{"formula": "Bi2ScNaO6", "sg": "R3", "case": "+3% equibiaxial strain in (0001)", "xc": "r²SCAN+D3(BJ)", "strain energy E_s [meV per atom]": 17.03, "direction-averaged in-plane stress σ_ip (positive for tension) [GPa]": 6.520}
{"formula": "Nb3SnO6", "sg": "P6_3/mcm", "xc": "DFT-r2SCAN", "energy width ΔE of the hyperbolic window [eV]": 0.46, "average interband dielectric loss factor ε″ over the 800–2500 nm band": 0.61}
{"formula": "zinc blende boron nitride", "case": "carbon-vacancy pair (C_B–V_N)", "xc": "DFT-r2SCAN", "remark": "C_B–v_N can rearrange into a lower defect", "metastable transition level ε(-1/0) measured from the VBM [eV]": 4.13}
{"formula": "Mg3Si6P8", "sg": "P4_332", "case": "sulfur-on-phosphorus substitution (S_P), at (0.11, 0.14, 0.38) on a 24e lattice site", "xc": "r²SCAN with HSE06 band edges", "FWHM at 300 K of the luminescence from hole capture by a centre of charge -1 [eV]": 0.45}
{"formula": "CrZrSb", "sg": "Pnma", "case": "ε_[010] = -0.8%, uniaxial", "xc": "DFT-r2SCAN", "a-axis lattice constant [Å]": 6.985, "b [Å]": 4.112, "unit cell dimension c [Å]": 8.317, "density [g/cm³]": 7.367, "mean nearest-neighbour distance [Å]": 2.767, "shortest Cr–X distance (X in the first shell) [Å]": 2.691}
{"formula": "AgBaO2", "sg": "P4/mmm", "case": "wavelength: 633, thickness: 10", "xc": "DFT-PBEsol", "CIELAB a*": 21, "b*": 7, "chroma in the L*a*b* color space": 22, "solar absorption efficiency of a flat surface [%]": 57, "light transmittance τ_v of a layer of thickness 10 nm under daylight illumination [%]": 86, "hyperbolic bandwidth [eV]": 1.58}
{"formula": "In3CuLa3", "sg": "C2/m", "xc": "DFT-r2SCAN", "PDOS(E_F) of lanthanum 5d orbitals per eV per atom of La": 0.76, "PDOS(E_F) of lanthanum 4f orbitals per eV per atom of La": 0.077, "PDOS(E_F) of copper 3d orbitals per eV per atom of Cu": 0.11, "PDOS(E_F) of indium 5s orbitals per eV per atom of In": 0.017, "PDOS(E_F) of indium 5p orbitals per eV per atom of In": 0.55}
{"formula": "WAgSbO6", "sg": "P-31c", "xc": "DFT-HSE06", "computed band gap [eV]": 1.9}
{"formula": "ordered Ta0.5Nb0.5Pd2", "sg": "Pmmm", "xc": "DFT-r2SCAN", "PDOS(E_F) of tantalum 5d orbitals per eV per atom of Ta": 0.93, "PDOS(E_F) of niobium 4d orbitals per eV per atom of Nb": 1.06, "PDOS(E_F) of palladium 4d orbitals per eV per atom of Pd": 0.23}
{"formula": "U2SbTe", "sg": "R-3m", "xc": "r²SCAN+rVV10", "V/N [Å^3/atom]": 31}
{"formula": "Ruddlesden-Popper barium orthostannate", "sg": "I4/mmm", "xc": "DFT-r2SCAN", "computed band gap [eV]": 3.4}
{"formula": "Cd2HgTe3", "sg": "Cc", "xc": "r²SCAN+rVV10", "E_above_hull [meV per atom]": 4, "cohesive energy E_c [eV per atom]": 2.21, "density [g/cm³]": 6.46, "energy of formation including the spin-orbit interaction [eV per atom]": -0.395}
{"formula": "Zr2HfScAs4", "sg": "P2/m", "xc": "DFT-r2SCAN", "C_abs/V of a small sphere in water (400–700 nm) [μm²/μm³]": 16, "C_abs/V of a small sphere in water (700–1350 nm) [μm²/μm³]": 12}
{"formula": "Si2Te", "sg": "Cmcm", "case": "holes", "xc": "HSE06 with spin–orbit coupling", "peak thermoelectric power factor per relaxation time at 300 K [×10¹⁰ W/(m K² s)]": 5.1, "peak thermoelectric power factor per relaxation time at 600 K [×10¹⁰ W/(m K² s)]": 12, "peak thermoelectric power factor per relaxation time at 900 K [×10¹⁰ W/(m K² s)]": 22}
{"formula": "NaRbSO4", "sg": "P31c", "xc": "r²SCAN shifted to the HSE06 gap", "refractive index n (λ → ∞)": 1.48, "optical permittivity ε_opt": 2.19, "589 nm refractive index": 1.49, "birefringence in the long-wavelength limit": 0.001, "birefringence (λ = 589 nm)": 0.001, "constringence": 81}
{"formula": "melt-quenched amorphous hafnium silicon oxynitride (Hf0.75Si0.25O1.556N0.296)", "xc": "r²SCAN+rVV10", "remark": "a learned potential made the glass", "constant-volume specific heat (harmonic approximation, 100 K) [J/g·K]": 0.123, "constant-volume specific heat (harmonic approximation, 150 K) [J/g·K]": 0.183, "constant-volume specific heat (harmonic approximation, 200 K) [J/g·K]": 0.232, "constant-volume specific heat (harmonic approximation, 250 K) [J/g·K]": 0.269, "constant-volume specific heat (harmonic approximation, 300 K) [J/g·K]": 0.298, "constant-volume specific heat (harmonic approximation, 400 K) [J/g·K]": 0.338}
{"formula": "luzonite-type Ga0.75Al0.25As", "case": "silicon-on-gallium substitution (Si_Ga)", "xc": "DD-RSH-CAM", "transition level ε(0/+1) measured from the VBM [eV]": 1.84, "transition level ε(0/+1) measured down from the CBM [eV]": 0.00}
{"formula": "Pd14AgSn", "sg": "P4/mmm", "xc": "DFT-r2SCAN", "real part ε_1 of the complex permittivity for 633 nm light": -13, "Im(ε) at 633 nm": 18}
{"formula": "Ca4IrO6", "sg": "R-3c", "xc": "DFT-r2SCAN", "density [g/cm³]": 5.32, "E_compound − E_competing phases [meV per atom]": 30, "cohesive energy E_c [eV per atom]": 5.55, "DOS at the Fermi level [per eV per atom]": 0.07}
{"formula": "Pu7AsCl12", "sg": "R-3", "xc": "r²SCAN+U", "PDOS(E_F) of plutonium 6d orbitals per eV per atom of Pu": 0.074, "PDOS(E_F) of plutonium 5f orbitals per eV per atom of Pu": 0.92, "PDOS(E_F) of arsenic 4s orbitals per eV per atom of As": 0.001, "PDOS(E_F) of arsenic 4p orbitals per eV per atom of As": 0.071, "PDOS(E_F) of chlorine 3p orbitals per eV per atom of Cl": 0.016}
{"formula": "NiLaGe2", "sg": "Cmmm", "xc": "DFT-r2SCAN", "R(450 nm) [%]": 41, "R(550 nm) [%]": 51, "R(633 nm) [%]": 54, "R(650 nm) [%]": 54}
{"formula": "TlGeTe2", "sg": "Pbam", "case": "(120) surface", "xc": "r²SCAN+rVV10", "surface energy σ [J m⁻²]": 0.3}
{"formula": "V5Cr4Zn", "sg": "P4/mmm", "case": "(101) surface, 11.4 Å film", "xc": "DFT-r2SCAN", "E_vac − E_F [eV]": 3.8}
{"formula": "Pt3SrSi2", "sg": "P6_3/mmc", "xc": "DFT-r2SCAN", "energy width ΔE of the hyperbolic window [eV]": 1.57, "average interband dielectric loss factor ε″ over the 800–2500 nm band": 22}